Task: estimate the rVV10 result for mitrofanovite Pt$_{3}$Te$_{4}$ (R$\bar{3}$m).
Answer: unit-cell volume (hexagonal axes, Z = 3) 529.8 Å³ and volume per atom 25.23 Å³

Task: estimate the r2SCAN meta-GGA result for Rb$_{2}$NaAsF$_{6}$ (Fm$\bar{3}$m).
Answer: unit-cell volume 642.4 Å³, number of atoms in the cell 40 and volume per atom 16.06 Å³

Q: What does r2SCAN meta-GGA give for CoNi$_{3}$Si$_{8}$ (P4/mmm)?
A: The unit-cell volume is 153.0 Å³ and the number of formula units Z is 1.

Task: estimate the HSE06 hybrid DFT result for Na$_{3}$NbO$_{4}$ (C2/m).
Answer: unit-cell volume (Z = 8) 781.4 Å³

Q: What does PET-MAD-S 1.6 (machine-learned potential) give for CuAu-ordered AlGaAs$_{2}$ (P$\bar{4}$m2)?
A: The unit-cell volume is 91.54 Å³ and the number of formula units Z is 1.

Q: What does r2SCAN meta-GGA give for MgNi3C (Pm-3m)?
A: The unit-cell volume (5 atoms) is 54.15 Å³.

Q: What does HSE06+D3 give for LiInTe$_{2}$ (I$\bar{4}$2d)?
A: The unit-cell volume is 492.8 Å³, the number of atoms in the cell is 16 and the volume per atom is 30.80 Å³.

Q: What does r2SCAN meta-GGA give for NiSi$_{2}$P$_{3}$ (Cc)?
A: The unit-cell volume is 412.3 Å³, the number of formula units Z is 4 and the volume per atom is 17.18 Å³.